Computed values

Q: What does DFT-r2SCAN give for MgZrCuAg (F-43m, #216)?
A: The interband ε2 (0.5 eV) is 49, the interband ε2 (0.75 eV) is 40, the interband ε2 (1 eV) is 31, the interband ε2 (1.25 eV) is 25, the interband ε2 (1.5 eV) is 18 and the interband ε2 (2 eV) is 14.

Task: estimate the r2SCAN+U result for Li7PuO6 (R3, #146).
Answer: nearest neighbours (Li–O) 1.86 Å and nearest neighbours (Pu–O) 2.13 Å

Task: estimate the r2SCAN with HSE06 band edges result for interstitial Nb in Nb9O21(PO4) (I-4) (remark: further charges may be stable; By its imaginary polar vibration the perfect crystal would distort at 0 K, and these numbers are for the undistorted form).
Answer: zero phonon line (hole capture at charge +4) 2.98 eV, relaxation energy (hole capture at charge +4) 0.97 eV, mean phonon energy (hole capture at charge +4) 71 meV, lower bound on the Huang Rhys factor (hole capture at charge +4) 13.6, classical barrier to nonradiative capture (hole capture at charge +4) 1.05 eV and emission peak if radiative (hole capture at charge +4) 2.02 eV

Q: What does DFT-r2SCAN give for a neutral In vacancy in CaInIrO6 (P-31c) (In-rich)?
A: The defect formation energy is 5.82 eV.

Task: estimate the r2SCAN+D3(BJ)-ATM result for the F_i^{0} defect in Rb2OsF6 (Fm-3m, #225) (simulation box of 36 atoms) (remark: doubtful: the cells may differ in a second way, such as a distortion that only some of them made, so their differences needn't come from the stated change).
Answer: density of states within about 0.4 eV of the Fermi level 0.169 states/eV per atom

Task: estimate the DFT-HSE06 result for Hg2(H4TeO6)(H6TeO6)·2H2O (P-1).
Answer: theoretical band gap 4.27 eV

Task: estimate the r2SCAN+D3(BJ)-ATM+SOC result for VWMo2S6Se2 (P1).
Answer: density of states within about 0.4 eV of the Fermi level 0.324 states/eV per atom

Q: What does DFT-r2SCAN give for La3NiIr (C2/m, #12)?
A: The reflectance (450 nm) is 45 %, the reflectance (550 nm) is 51 %, the reflectance (633 nm) is 50 % and the reflectance (650 nm) is 50 %.

Task: estimate the DFT-r2SCAN result for Mg4PdSn (I422, #97).
Answer: energy of formation -0.28 eV/atom

Task: estimate the DFT-r2SCAN result for BaSiB2Se6 (P1, #1).
Answer: energy above hull 10 meV/atom, cohesive energy 4.20 eV/atom and density 4.80 g/cm³

Q: What does DFT-r2SCAN give for Chevrel phase InMo6S8?
A: The plasma frequency is 1.62 eV, the rms Fermi velocity is 2.03 ×10⁵ m/s, the resistivity times mean free path is 40.9 ×10⁻¹⁶ Ω m², the lowest plasma frequency is 1.44 eV, the highest plasma frequency is 1.95 eV and the resistivity times mean free path along best axis is 28.6 ×10⁻¹⁶ Ω m².

Task: estimate the PBEsol+DMFT result for RuIrCo4 (Amm2, #38).
Answer: largest lasting moment of a d shell in the paramagnet 0.657 μB, largest instantaneous moment of a d shell 1.611 μB and mass enhancement of the quasiparticles 1.891